* rhombohedral Co2MoSi3(11-20) slab (R3m, rhombohedral), 5.7 Å film: DFT-HSE06 calculated energy band gap 0.28 eV
* orthorhombic Sn(CH3)2(SCN)2 (Pmmn, orthorhombic): DFT-HSE06 calculated energy band gap 4.94 eV
* tetragonal BaYSb (I4/mmm, tetragonal), on the lattice of BaYBi: WC calculated energy band gap 0.00 eV
* cubic Ba2SrSeO6 (Fm-3m, cubic), on the lattice of Ba2CaSeO6: MN12-SX calculated energy band gap 5.56 eV